Computed values

Ba2Zn2Ga2Cr7Sn2O22 (space group P-3m1)
functional: r2SCAN+U
vibrational free energy (50 K): 70 meV/atom
vibrational free energy (100 K): 69 meV/atom
vibrational free energy (200 K): 61 meV/atom
vibrational free energy (298 K): 46 meV/atom
vibrational free energy (600 K): -34 meV/atom
vibrational free energy (1000 K): -195 meV/atom

PaCr2NaO8 (space group I-4m2)
functional: DFT (r2SCAN)
electrons per atom (filled shells, Cr 3d): 3.9
band centre from the valence band top (filled shells, Cr 3d): -4.90 eV
electrons per atom (filled shells, Pa 6d): 1.6
band centre from the valence band top (filled shells, Pa 6d): -4.90 eV
electrons per atom (filled shells, Pa 5f): 1.5
band centre from the valence band top (filled shells, Pa 5f): -3.46 eV

vertical In2Se3-oct/arsenene heterostructure of monolayers
functional: r2SCAN+rVV10 with HSE06 band edges
electron barrier from the lower sheet into the upper: -1.61 eV

Ta2Cr4C3As3 (space group C2/c)
functional: DFT (r2SCAN)
states at Fermi level with spin-orbit coupling: 0.48 per eV per atom

LaCo5 (space group Imma)
functional: r2SCAN + spin-orbit coupling
magnetic anisotropy constant: 1.40 MJ/m³
magnetic anisotropy energy: 0.15 meV per magnetic atom
magnetic anisotropy field: 3.4 T
magnetic hardness parameter: 1.30
bound on the energy product: 208 kJ/m³
spin magnetisation: 1.02 T
experiment: LaCo5 (CaCu5 type, P6/mmm): magnetic anisotropy constant 6.3 MJ/m³, saturation magnetisation 0.91 T (298 K)

C8H20Cl4O6Tc (space group Fdd2)
functional: r2SCAN+rVV10 shifted to the HSE06 gap
refractive index at long wavelengths: 1.70
electronic permittivity: 2.88
refractive index at 589 nm: 1.73
birefringence at long wavelengths: 0.069
birefringence at 589 nm: 0.082
Abbe number: 24

Yb2Ti2O7 (space group Fd-3m)
functional: optB86b-vdW
formation energy: -3.26 eV/atom

FeW3 (space group Fm-3m)
functional: AM05
remark: not the ground state
formation energy: 0.17 eV/atom

Cs3EuF6 (space group R-3m)
functional: DFT (r2SCAN)
field gradient Vzz (F): 0.53 ×10²¹ V/m²
field gradient's asymmetry (F): 0.96

PuSc2Ag2S6 (space group C2/m)
functional: DFT (r2SCAN)
sizes of spin moments (with spin-orbit coupling, Pu): 3.80 μB

CsLaS2O8 (space group P21/c)
functional: DFT (r2SCAN)
quadrupole coupling size (La): 30.8 MHz
highest NQR line (La): 6.30 MHz

Si2CN4 (space group Aea2)
functional: DFT (r2SCAN)
volume: 13.2 Å³/atom

Fe2CaPN (space group Cmcm)
functional: DFT (r2SCAN)
remark: metallic, and in good metals electrons carry most of the heat
bulk over shear modulus: 1.36
longitudinal sound speed: 6.91 km/s
transverse sound speed: 4.21 km/s
mean sound speed: 4.65 km/s
Debye temperature: 584 K
minimum lattice thermal conductivity: 1.5 W/(m K)

LiI(100) (Fm-3m)/Ag2SO4(001) (Fddd)
functional: r2SCAN+rVV10 with HSE06 band edges
valence offset (film less substrate): 0.40 eV
conduction offset (film less substrate): 2.20 eV

UK2O4 (space group I4/mmm)
functional: DFT (r2SCAN)
density: 5.08 g/cm³
energy above competing phases: -65 meV/atom
cohesive energy: 5.50 eV/atom

Ti5Te4(110) (I4/m)/BN(0001) (P63/mmc) interface, coincidence cell 2
functional: r2SCAN+rVV10 with HSE06 band edges
remark: this method failed a lab check: a barrier's change between two metals on one substrate
electron barrier: 2.48 eV
hole barrier: 3.04 eV